DFT results

* Ag7Zn2Ga2 in Imm2: r²SCAN unscreened plasma energy of free electrons 6.77 eV, least unscreened plasma energy over polarisations 6.31 eV, plasmonic quality −ε1/ε2 at 633 nm 1.4, sunlight absorbed by an opaque piece 23 %, daylight through a 10 nm film 30 %, width of hyperbolic range 0.00 eV